Computed values

Within DFT-r2SCAN, ScCu3Zn9 [C2/m] is found to have a heat of formation of -0.20 eV/atom.
Within rev-vdW-DF2, SbAs [Imm2] is found to have a mixing energy relative to Sb and As in the Imma structure of -14.52 meV atom⁻¹.
Within r2SCAN+U, GaCrWO6 [P42nm] is found to have a √⟨u_c²⟩ of Ga at 298 K of 0.054 angstrom, a root-mean-square displacement of gallium perpendicular to the c axis at 298 K of 0.067 angstrom, a √⟨u_c²⟩ of Cr at 298 K of 0.050 angstrom, a root-mean-square displacement of chromium perpendicular to the c axis at 298 K of 0.056 angstrom, a √⟨u_c²⟩ of W at 298 K of 0.048 angstrom and a root-mean-square displacement of tungsten perpendicular to the c axis at 298 K of 0.053 angstrom.
Within DFT-r2SCAN, the In<sub>5</sub>Bi<sub>3</sub>S<sub>12</sub> (100) surface [C2/m] (top layer S, then S and In, from the bulk band edges) is found to have a surface ionization energy of 6.51 eV.
Au<sub>6</sub>LaBa<sub>2</sub> [P6/mmm] was studied in DFT-r2SCAN, where its Drude plasma frequency equals 4.00 eV, its square root of the mean-square Fermi velocity equals 5.40 ×10⁵ m/s, its product of resistivity and mean free path equals 18.6 ×10⁻¹⁶ Ω m², its minimum plasma frequency equals 2.70 eV, its ħω_p (max) equals 4.51 eV and its best-axis ρλ equals 15.3 ×10⁻¹⁶ Ω m².
Within PET-MAD-S 1.6 (machine-learned potential), Mo2PtRh [P4/mmm] is found to have a V/N of 14.8 A^3/atom.
Within DFT-r2SCAN, InZnYCa [P4mm] is found to have a Ca-3d N(E<sub>F</sub>) per eV per Ca atom of 0.34, an Y-4d N(E<sub>F</sub>) per eV per Y atom of 0.69, a Zn-3d N(E<sub>F</sub>) per eV per Zn atom of 0.007, an In-5s N(E<sub>F</sub>) per eV per In atom of 0.032 and an In-5p N(E<sub>F</sub>) per eV per In atom of 0.34.
Within DFT-r2SCAN, InBe<sub>2</sub>CsF<sub>8</sub> [C2/m] is found to have a splitting of the top two valence bands of 0.00 eV.
Holes in Be<sub>2</sub>TlF<sub>5</sub> [C2/c] was studied in HSE06+SOC, where its Seebeck coefficient (1e+18 cm⁻³ doping, 600 K) equals 823 μV/K, its Seebeck coefficient (1e+19 cm⁻³ doping, 600 K) equals 624 μV/K, its Seebeck coefficient (1e+20 cm⁻³ doping, 600 K) equals 426 μV/K and its Seebeck coefficient (1e+21 cm⁻³ doping, 600 K) equals 226 μV/K.
amorphous As29Sb10In9Se52 was studied in r2SCAN with HSE06's shift (remark: a learned potential made the glass; this method failed a lab check: Tauc gap, between like materials), where its computed Tauc bandgap E<sub>g</sub> equals 1.272 eV.
Within DFT-r2SCAN, Ir<sub>6</sub>Co<sub>5</sub>Fe [P2/m] is found to have a DOS at E<sub>F</sub> of 0.78 per eV per atom.
Within r2SCAN+U shifted to the HSE06 gap, CaCrO3 [P-1] is found to have a refractive index in the long-wavelength limit of 2.20, a high-frequency dielectric constant of 4.86, a real part of the complex refractive index at 589 nm of 2.40, a Δn(λ → ∞) of 0.334, a birefringence at 589 nm of 0.544 and a photon energy at which the direct absorption coefficient reaches 1 μm⁻¹ of 2.40 eV.
MoWV [Amm2] was studied in DFT-r2SCAN, where its Drude plasma frequency equals 6.14 eV, its square root of the mean-square Fermi velocity equals 7.11 ×10⁵ m/s, its product of resistivity and mean free path equals 9.90 ×10⁻¹⁶ Ω m², its minimum plasma frequency equals 5.77 eV, its ħω_p (max) equals 6.40 eV and its best-axis ρλ equals 9.09 ×10⁻¹⁶ Ω m².
AlIrRhTi [F-43m] was studied in DFT-r2SCAN, where its DOS at E<sub>F</sub> equals 0.50 per eV per atom.
PtTaSe<sub>3</sub>Te [Cm] (-1.2% (100) biaxial strain) was studied in DFT (LDA) (remark: doubtful: the average over energy may be far from the value at the Fermi level itself, and can even change the other way), where its density of states N(E) averaged over approximately E<sub>F</sub> ± 0.2 eV equals 0.564 states/eV per atom.
Bi<sub>2</sub>Ba<sub>4</sub>O [I4mm] was studied in DFT-r2SCAN, where its ordinary refractive index equals 3.007 and its n (E ∥ c) equals 2.902.
ZrHf<sub>2</sub>N [Cmmm] (under uniaxial strain of +2.4% in the [010] direction) was studied in DFT-r2SCAN, where its wavenumber of the lowest-lying optical phonon at the Brillouin zone centre (negative if imaginary) equals 108.1 cm-1.
Within DFT-r2SCAN, Pd<sub>3</sub>Bi<sub>2</sub>O<sub>8</sub> [C2/m] is found to have a heat of formation of -0.75 eV/atom.
Within r2SCAN+SOC, In incorporated on the Ti sublattice (15-fold site) in hexagonal pentatitanium trisilicide (1/20 substitution) is found to have a density of states N(E) averaged over approximately E<sub>F</sub> ± 0.4 eV of 0.656 states/eV per atom.
Au3NbTe4 [P-43m] was studied in r2SCAN+rVV10, where its energy above the convex hull equals 1 meV atom⁻¹, its cohesive energy E<sub>c</sub> equals 3.77 eV/atom, its density ρ equals 8.29 g cm⁻³ and its energy of formation including the spin-orbit interaction equals -0.243 eV/atom.
YInN2 [R-3m] (temperature: 600, bands: hse06, carriers: holes, doping: 19) was studied in strained cells' levels (r2SCAN, without spin-orbit coupling), where its valence-band deformation potential equals 2.4 eV.
Within DFT-r2SCAN, GaPdO<sub>2</sub> [R-3m] (remark: metallic, and in good metals electrons carry most of the heat) is found to have a carrier thermal conductivity at room temperature according to the Wiedemann–Franz law of 130 W/m·K, a B/G ratio of 2.41, a speed of longitudinal sound waves of 6.21 km s⁻¹, a shear sound velocity of 3.21 km s⁻¹, a Debye-averaged speed of sound of 3.59 km s⁻¹, a θ<sub>Debye</sub> of 477 K and a minimum lattice thermal conductivity of 1.4 W/m·K.
Within r2SCAN+rVV10, ZrNp<sub>3</sub>Rb<sub>3</sub>S<sub>8</sub> [R-3m] is found to have a width of the fully spin-polarized energy window below the VBM of 2.16 eV and an energy of the other spin channel's band edge above the conduction band minimum of 0.35 eV.
Mg incorporated on the Sm sublattice in samarium(III) iodate (Sm(IO<sub>3</sub>)<sub>3</sub>) [P2<sub>1</sub>/c] was studied in r2SCAN with HSE06 band edges (remark: further charges may be stable), where its zero-phonon line (ZPL) for electron capture at q = 0 equals 3.66 eV, its relaxation energy for electron capture in charge state 0 equals 1.34 eV, its average phonon energy for electron capture in charge state 0 equals 46 meV, its lower limit of the Huang-Rhys parameter for electron capture at q = 0 equals 29.1, its classical electron capture barrier ΔE<sub>b</sub> (initial charge 0) equals 1.00 eV and its vertical emission energy for radiative electron capture by the 0 state equals 2.32 eV.